Computed values

At the r2SCAN+rVV10 level, La₈GeAs₅ (No. 82) shows a calculated band gap of 0.00 eV.

According to HSEsol, Sn₆Zn₇K₄Sb₁₀ (No. 161) has a calculated band gap of 0.45 eV.

At the HSE06 level, ordered Cs₀.₅K₀.₅Se₀.₅S₀.₅ (No. 156) shows a calculated band gap of 2.17 eV.

According to DD-r2SCANH with spin-orbit coupling, ordered GaSiAsTe₀.₅Se₀.₅ (No. 156) has a calculated band gap of 0.87 eV.

According to r²SCAN, RuNiLaSi₂ (No. 119) has a calculated band gap of 0.00 eV.

According to HISS, the (001) surface of Na2CdSiSe4 (I-42m) (9.9 Å film) has a calculated band gap of 0.91 eV.

At the HSE06 level, kyanite-type Al2GeO5 (P-1) shows a calculated band gap of 6.08 eV.

According to HSE06, ordered ZnIn₀.₅Ga₀.₅AlSnN₄ (No. 7) has a calculated band gap of 2.14 eV.